With Stillinger-Weber (force field), we obtain for Zn₂SSe (space group I4̄2d) (-0.5% biaxial strain in the (110) plane) (remark: without LO-TO splitting) a top zone-centre optical mode of 447 cm⁻¹.
Calculations on PbCdO3 (space group R-3) with HSE06 yield a calculated electronic band gap of 1.14 eV.
With r²SCAN+U, we obtain for the (111) face of BaSrMnWO₆ (space group F4̄3m) (terminated by half a layer of Mn, with BaO₃ beneath, from the bulk band edges) an E_vac − E_CBM of 0.99 eV.
Calculations on AgInSeS (space group P3m1) (3 + 3 superlattice) with PBEsol yield an incompressibility of 78 GPa.
Calculations on PdPtCuSn (space group I4̄m2) with r2SCAN yield a hyperbolic window width of 0.00 eV and an interband ε_2 averaged over 800–2500 nm of 19.
Calculations on YMg₂Ag₃ (space group P4/mmm) with r2SCAN yield an E_f of -0.23 eV atom⁻¹.
Calculations on YNb₃Fe₈ (space group P3m1) with r2SCAN yield a lattice constant a of 4.964 Å and a unit-cell edge length c of 8.127 Å.
With r2SCAN, we obtain for a Ca substitutional on Ba (Ca_Ba) (site 1 of 2) in Ba₄La₃YTe₈ (space group R3̄m) (1 in 8) an energy of substitution of 0.94 eV.